DFT results

At the PET-OMAD-S+D3(BJ) (machine-learned potential) level, InGaS2 in P3m1 shows a cell volume V of 358.4 Å³ and a number of formula units Z of 4.
At the r²SCAN+rVV10 level, Ba2SbTe2F3 in P3m1 shows a unit cell volume of 209.8 Å³ and a number of formula units Z of 1.
According to SevenNet-l3i5+D3(BJ) (machine-learned potential), Sn3S5Se in P31m has a cell volume of 209.0 Å³ and a number of atoms in the cell of 9.
According to HISS, Li3AlGa2O6 in P-31m has a cell volume of 103.3 Å³ and a number of atoms in the cell of 12.
According to MACE-MPA-0 (machine-learned potential), HfMn3Zn8 in P3m1 has a unit cell volume (12 atoms) of 178.1 Å³.
According to r2SCAN meta-GGA, CaAl4Si2O10(OH)2 in Cc has a conventional cell volume (Z = 4) of 859.3 Å³.
According to r²SCAN+U, MnCrO3 in P-1 has a volume of the unit cell of 100.2 Å³, a number of formula units Z of 2 and a volume per atom of 10.02 Å³.
According to r2SCAN meta-GGA, VW2B2 in P4/mbm has a unit cell volume of 108.1 Å³ and a number of atoms in the cell of 10.
At the r²SCAN+rVV10 level, Ag3Sn2Si3P6 in I-43m shows a cell volume (56 atoms) of 1113 Å³.
According to r2SCAN meta-GGA, CuZn2Ta2O8 in C2/c has a unit cell volume of 581.4 Å³ and a number of formula units Z of 4.
At the r²SCAN+rVV10 level, ordered PdTe1.5S0.5 in P21 shows a volume of the unit cell (12 atoms) of 300.0 Å³.
According to MACE-MPA-0 (machine-learned potential), CoCO3 in R-3c has a unit cell volume (hexagonal axes, 30 atoms) of 294.3 Å³ and a volume per atom of 9.811 Å³.